First-principles data

Compound & Symmetry & Method & Remark & Result \\
\hline
WMoRuPt & Ama2 & SG4 & - & volume of the unit cell 239.0 Å³; number of formula units Z 4 \\
Co$_{10}$Ni$_{5}$Pt & Immm & MACE-MPA-0 (machine-learned potential) & - & volume of the unit cell (32 atoms) 362.0 Å³; volume per atom 11.31 Å³ \\
WAlS4 & Cmmm & r²SCAN & - & volume of the unit cell (12 atoms) 228.2 Å³; volume per atom 19.02 Å³ \\
CoNi$_{4}$Cu$_{3}$ & P2/m & EAM (force field) & - & volume of the unit cell 90.34 Å³; number of formula units Z 1 \\
In$_{3}$P$_{2}$Sb & I-4m2 & TM & - & volume of the unit cell 338.3 Å³; number of atoms in the cell 12 \\
LaLuW$_{3}$O$_{12}$ & Cc & GGA-PBEsol & - & volume of the unit cell 947.4 Å³; number of atoms in the cell 68 \\
IrC$_{2}$ & Immm & LDA & - & volume of the unit cell (Z = 2) 57.27 Å³; volume per atom 9.546 Å³ \\
CSi$_{3}$ & P-4m2 & MACE-MPA-0 (machine-learned potential) & doubtful: it relaxed to a cell whose proportions differ from the given one's by over 8% & volume of the unit cell 57.75 Å³; number of formula units Z 1 \\